Calculations on Ba6BiSb2I3 in C2/m with r2SCAN+rVV10 yield a volume of 45 Å³/atom.

With DD-RSH-CAM, we obtain for the sulfur vacancy (V_S) in Th₂S₅ (thorium sulfide) in Pbcn (8d site (0.1, 0.4, 0.15)) a transition level above valence band (+2/0) of 0.39 eV, a transition level below conduction band (+2/0) of 2.41 eV, a transition level above valence band (0/-2) of 2.53 eV and a transition level below conduction band (0/-2) of 0.28 eV.

With r2SCAN, we obtain for the Au-Ag compound AuAg in P3̄m1 a lattice constant a of 2.879 Å and a lattice constant c of 9.688 Å.

Calculations on Sc3Hg4Cd in R-3m with r2SCAN yield a states at the Fermi level per eV per atom of its element (Sc 3d) of 0.97, a states at the Fermi level per eV per atom of its element (Hg 5d) of 0.027 and a states at the Fermi level per eV per atom of its element (Cd 4d) of 0.007.

Calculations on Mg₂Cd₃S₃Se₂ in Imm2 (uniaxially strained by +1% along [001]) with r2SCAN yield a volume of 26 Å³/atom.

Calculations on Hf2ZrS4Te2 in P3m1 with r2SCAN+D3(BJ) yield a lowest optical phonon at the zone centre (negative if imaginary) of 18.05 cm⁻¹.

Calculations on cubic RuSi (100)/cubic MgO (100) with r2SCAN+rVV10 yield a work of separation of 0.87 J/m², a shortest distance across of 1.87 Å and an interface dipole of 1.91 eV.

Calculations on Rb₄V₃F₁₀ (rubidium vanadium fluoride) in I4/mmm with r2SCAN+U yield an electron effective mass of 0.66 m_e.